Na2SrBiH (P4/mmm) by HSE06 -> theoretical band gap 0.70 eV
Ti4WRu3 (P4/mmm) by SevenNet-l3i5 (machine-learned potential) -> lowest optical phonon at the zone centre (negative if imaginary) 52.14 cm⁻¹